DFT results

formula, symmetry, theory, remark, result
Cd3SSeTe, P3m1, r2SCAN, -, cell volume V 177.9 Å³; number of atoms in the cell 6
Cu2GeSe2Te, Imm2, r2SCAN, -, volume of the unit cell 278.2 Å³; number of atoms in the cell 12; volume per atom 23.19 Å³
AuGa3Nd, I4mm, PBEsol, -, unit-cell volume (Z = 2) 195.1 Å³; volume per atom 19.51 Å³
BiO4Sb, P21/c, r2SCAN, -, conventional cell volume 353.5 Å³; number of formula units Z 4
Ba2CeO6Pb, P21/c, r2SCAN, -, cell volume V (Z = 2) 329.0 Å³
InRuSc2, P4/mmm, PBEsol, -, unit cell volume 75.20 Å³; number of atoms in the cell 4
SSeTe2Ti2, P3m1, r²SCAN+rVV10, -, cell volume 146.3 Å³; number of formula units Z 1
ordered MgPbS1.5Se0.5, Cmm2, B1WC, -, volume of the conventional unit cell (16 atoms) 460.2 Å³
ordered PbZr0.5Ti0.5O3, Fm-3m, PBEsol, -, cell volume V (40 atoms) 522.8 Å³; volume per atom 13.07 Å³
Hf2InV, P4/mmm, r2SCAN, -, unit cell volume (4 atoms) 78.52 Å³; volume per atom 19.63 Å³
Co2Sn2Th, P4/nmm, r2SCAN, -, cell volume (10 atoms) 199.2 Å³; volume per atom 19.92 Å³
AlCu4La2Sn3, P-4m2, r2SCAN, -, volume of the conventional unit cell (10 atoms) 206.5 Å³
NiPtScZn, F222, HISS, -, unit-cell volume 233.8 Å³; number of formula units Z 4
Ni3Ru5, Im-3m, r²SCAN+rVV10, doubtful, unit cell volume 201.5 Å³; number of atoms in the cell 16
RbTl2Cu2F7, I4/mmm, r²SCAN+U, -, volume of the conventional unit cell 374.9 Å³; number of formula units Z 2; volume per atom 15.62 Å³
Cd2Pb2S5Sn, I4mm, r2SCAN, -, volume of the conventional unit cell 483.8 Å³; number of atoms in the cell 20
HgPbSe2, P4/mmm, vdW-DF2, -, conventional cell volume 122.8 Å³; number of atoms in the cell 4
Hf4S6Se4Sn, P3m1, rVV10, -, cell volume (Z = 1) 362.6 Å³
FeCu2Al4, R3m, PBEsol, -, "unit cell volume (hexagonal axes, Z = 6) 571.2 Å³"
GeHfO7Sr3, I4mm, r2SCAN, -, cell volume (Z = 2) 324.7 Å³; volume per atom 13.53 Å³
CaMg2Sb2, P-3m1, SevenNet-l3i5 (machine-learned potential), -, volume of the unit cell 144.9 Å³; number of atoms in the cell 5
CoMgS2, Pmn21, r²SCAN+rVV10, -, volume of the conventional unit cell 1402 Å³; number of atoms in the cell 80; volume per atom 17.52 Å³
Mo6GeSi, Pm-3, r2SCAN, -, unit-cell volume (8 atoms) 118.3 Å³
AlIn5Li6, P3m1, SevenNet-0 (machine-learned potential), -, unit cell volume 237.8 Å³; number of atoms in the cell 12